{"formula": "Hf2Cu4ZnAl", "sg": "P-3m1", "xc": "DFT-r2SCAN", "elastic constant (C11) [GPa]": 242, "elastic constant (C12) [GPa]": 102, "elastic constant (C13) [GPa]": 85.4, "elastic constant (C33) [GPa]": 265, "elastic constant (C44) [GPa]": 64.8, "elastic constant (C14) [GPa]": 0.9}
{"formula": "tetragonal CrPd₁₂Sc₃", "sg": "P4/mmm, No. 123", "xc": "DFT-r2SCAN", "elastic constant (C11) [GPa]": 200, "elastic constant (C12) [GPa]": 142, "elastic constant (C13) [GPa]": 138, "elastic constant (C33) [GPa]": 205, "elastic constant (C44) [GPa]": 88.4, "elastic constant (C66) [GPa]": 90.3}
{"formula": "tetragonal AlLa₃Pd₁₂", "sg": "P4/mmm, No. 123", "xc": "DFT-r2SCAN", "elastic constant (C11) [GPa]": 176, "elastic constant (C12) [GPa]": 95.7, "elastic constant (C13) [GPa]": 107, "elastic constant (C33) [GPa]": 177, "elastic constant (C44) [GPa]": 50.9, "elastic constant (C66) [GPa]": 45.4}
{"formula": "orthorhombic AgSnSrZn₂", "sg": "Imm2, No. 44", "xc": "DFT-r2SCAN", "elastic constant (C11) [GPa]": 106, "elastic constant (C13) [GPa]": 44.1, "elastic constant (C22) [GPa]": 100, "elastic constant (C23) [GPa]": 43.9, "elastic constant (C33) [GPa]": 87.6}
{"formula": "triclinic C₁₁H₈O₄", "sg": "P1̄, No. 2", "xc": "r²SCAN+rVV10", "elastic constant (C44) [GPa]": 15.8, "elastic constant (C55) [GPa]": 8.4, "elastic constant (C66) [GPa]": 10.1, "elastic constant (C14) [GPa]": 2.3, "elastic constant (C15) [GPa]": 0.5, "elastic constant (C16) [GPa]": -0.2}
{"formula": "Zr3Ni2Ge4", "sg": "C2/m", "xc": "DFT-r2SCAN", "elastic constant (C44) [GPa]": 58.1, "elastic constant (C55) [GPa]": 50.9, "elastic constant (C66) [GPa]": 90.4, "elastic constant (C15) [GPa]": -14.1, "elastic constant (C25) [GPa]": 18.0, "elastic constant (C35) [GPa]": -16.3}
{"formula": "triclinic Cu₂F₈GaSr", "sg": "P1̄, No. 2", "xc": "DFT-r2SCAN", "elastic constant (C45) [GPa]": -5.5, "elastic constant (C46) [GPa]": -4.0, "elastic constant (C56) [GPa]": -9.0}
{"formula": "monoclinic IrO₆Sr₃", "sg": "P2₁/c, No. 14", "xc": "DFT-r2SCAN", "elastic constant (C44) [GPa]": 49.6, "elastic constant (C55) [GPa]": 38.9, "elastic constant (C66) [GPa]": 64.5, "elastic constant (C15) [GPa]": -3.9, "elastic constant (C25) [GPa]": 14.0, "elastic constant (C35) [GPa]": -14.6}